DFT results

* C2/c lanthanum niobate (010)/C2/c yttrium niobate (010) heterostructure: r2SCAN+rVV10 with HSE06 band edges VBM of LaNbO4 relative to YNbO4 0.0814 eV, CBM of LaNbO4 relative to YNbO4 0.159 eV
* FeCr2Te4 (space group C2/m), (001) surface, ending in Te over Fe: r²SCAN E_vac − EF 5.2 eV
* AgAuO2 (space group P21/c), holes: r2SCAN with spin–orbit coupling (remark: The undoped crystal's own electrons and holes change the coefficient by 10 μV/K or more up to 10¹⁹ per cm³ at 900 K, and the second set's often at heavier doping and lower temperature too. Those values, of which some even have their sign reversed, hang on the gap, and on giving electrons and holes the same relaxation time. r2SCAN usually makes a gap too narrow. HSE06 gives these bands a gap of 1.85 eV) (S²σ/τ)_max at T = 300 K 13 ×10¹⁰ W/(m K² s), (S²σ/τ)_max at T = 600 K 38 ×10¹⁰ W/(m K² s), (S²σ/τ)_max at T = 900 K 57 ×10¹⁰ W/(m K² s)
* ZrTiSi (space group I4/mmm, No. 139): DFT-LDA average DOS within approximately ±0.2 eV of the Fermi level 0.930 states/eV per atom
* I-42d silver gallium selenide (110)/I-42d cadmium germanium arsenide (110) heterostructure: r2SCAN+rVV10 (remark: not checked against measurements) VBM of AgGaSe2 relative to CdGeAs2 -0.47 eV, CBM of AgGaSe2 relative to CdGeAs2 0.23 eV
* orthorhombic calcium metaplumbate, (001) face, 2 O termination above O: r²SCAN direction-averaged surface stress (tensile positive) 1.4 N/m
* Fm-3m iridium(111) on P21/c molybdenum dioxide (010): r2SCAN+rVV10 ideal work of separation 2.46 J m-2, shortest nearest-neighbor distance across the interface 2.00 Å, work function of Ir minus that of MoO2 -0.573 eV
* Ni2GeS4 (space group Fd-3m, No. 227), (001) in-plane biaxial strain of -3%: r2SCAN+SOC average DOS within approximately ±0.4 eV of the Fermi level 0.663 states/eV per atom, mean in-plane stress (negative in compression) -0.398 GPa
* Na2HgAuBr6 (space group P1, No. 1): HSE calculated direct gap Eg^dir 1.30 eV
* yttrium carbodiimide (space group R-3c, No. 167), N vacancy defect: r2SCAN with HSE06 band edges zero-phonon energy for hole capture at a centre of charge 0 3.79 eV, E_rel (h⁺ capture at q = 0) 1.02 eV, average vibrational quantum for hole capture by a center of charge 0 104 meV, classical hole capture barrier (q = 0) 1.90 eV, luminescence band maximum for radiative capture of a hole by the defect with charge 0 2.78 eV, emission FWHM at 300 K for hole capture in charge state 0 0.78 eV
* KLaGeS4 (space group P21, No. 4): r2SCAN+rVV10 bulk elastic modulus 25 GPa
* Ir2ZnAl (space group P4/mmm, No. 123): HSE formation energy per atom -0.8 eV atom⁻¹
* Ba2PtZn6Al (space group R-3m, No. 166): r²SCAN magnitude of the Zn quadrupole coupling constant 25.0 MHz, frequency of the uppermost Zn NQR line 7.49 MHz, Vzz at the Al nucleus 0.99 ×10²¹ V/m², electric field gradient asymmetry η at the aluminum nucleus 0.01, magnitude of the Al quadrupole coupling constant 3.52 MHz, frequency of the uppermost Al NQR line 1.06 MHz
* ScAs3Se6 (space group C2/m, No. 12): r2SCAN+rVV10 volume per atom 25 Å³ per atom
* Sr2Au (space group Pnnm, No. 58), (010) in-plane biaxial strain of +2.4%: GGA-PBEsol frequency of the lowest Γ-point optical mode (negative values denote imaginary frequencies) 27.52 cm^-1
* boron phosphide (space group R-3m, No. 166): r²SCAN E(VB) − E(VB−1) 0.25 eV
* Na3Mn2P3 (space group P21/m, No. 11): r²SCAN maximum atomic magnetic moment μ_max 3.65 μB, saturation magnetic polarisation Js 0.00 T, unsigned degree of spin polarisation at EF 0.00 %, energy by which FM order is favored over the best competing order -445 meV per magnetic atom
* HfTa3V8 (space group P3m1): r²SCAN plasma frequency ωp 2.42 eV, RMS Fermi velocity 1.69 ×10⁵ m/s, λ × ρ0 15.4 ×10⁻¹⁶ Ω m², minimum plasma frequency 2.33 eV, maximum plasma frequency 2.47 eV, electrical resistivity times electron mean free path (ρ·λ) for transport along the best axis 14.5 ×10⁻¹⁶ Ω m²
* FrP3O8 (space group P-3): r²SCAN bulk elastic modulus 52 GPa
* Ag5Br6 (space group C2/m): r2SCAN+rVV10 ε2^inter(0.5 eV) 19, ε2^inter(0.75 eV) 3.1, ε2^inter(1 eV) 0.85, ε2^inter(1.25 eV) 0.28, ε2^inter(1.5 eV) 0.13, ε2^inter(2 eV) 0.06
* Be2Cd2STe3 (space group Pmm2, No. 25): PET-MAD-S 1.6 (machine-learned potential) volume per atom 26 Å³ per atom
* Mg3RuPd2InGa2 (space group Amm2, No. 38): r²SCAN calculated band-gap energy 0.0 eV
* SrRh6Sn6 (space group Immm, No. 71): r²SCAN ε2^inter(0.5 eV) 35, ε2^inter(0.75 eV) 20, ε2^inter(1 eV) 17, ε2^inter(1.25 eV) 20, ε2^inter(1.5 eV) 23, ε2^inter(2 eV) 16
* Ca3Zn (space group Pm-3m, No. 221), keeping the Ca3Mg lattice: r²SCAN avg. NN distance rNN 3.736 Å, mean bond length between the Zn site and its 12 nearest neighbours 3.736 Å